DFT-r2SCAN gives MnFe in #164 a small-sphere absorption in water over the 400–700 nm range of 15 μm²/μm³ and a small-sphere absorption in water over the 700–1350 nm range of 5.3 μm²/μm³.